According to r2SCAN+rVV10, C15H10Cl4N2O5 (P-1) has a cell volume per atom of 11.3 A^3/atom.

According to DFT-PBEsol, monoclinic MnBSn (P2₁/m) has a cell volume per atom of 12.7 A^3/atom.

According to DFT (r2SCAN), monoclinic Y₂InGe (P2₁/m) has a cell volume per atom of 25.5 A^3/atom.

According to r2SCAN+rVV10, FeSbO4 (I41/a) (at 6 GPa) has a cell volume per atom of 10.2 A^3/atom.

According to DFT-PBEsol, tetragonal Ti₂TaBi (P4/mmm) has a cell volume per atom of 18.4 A^3/atom.

At the SCAN level, orthorhombic Rb₂Cu₂STe (Amm2) shows a cell volume per atom of 33.9 A^3/atom.

According to DFT (r2SCAN), cubic WSe₃ (Im-3) (-2% (001) biaxial strain) has a cell volume per atom of 21.7 A^3/atom.

At the DFT-PBEsol level, monoclinic YInCu₂O₄ (P2/m) shows a cell volume per atom of 14.4 A^3/atom.

At the vdW-DF-cx level, tetragonal CsRbMg₂Sb₂ (P4mm) shows a cell volume per atom of 34.9 A^3/atom.

According to MACE-MPA-0 (machine-learned potential), GdScSi (I4/mmm) (+1.5% biaxial strain in the (001) plane) has a cell volume per atom of 23.6 A^3/atom.

According to DFT-PBEsol, tetragonal CdBeTiSe₄ (I-4) has a cell volume per atom of 24.5 A^3/atom.

At the PET-MAD-S 1.6 (machine-learned potential) level, monoclinic Nb₄Ru₅Cu (C2/m) shows a cell volume per atom of 15.3 A^3/atom.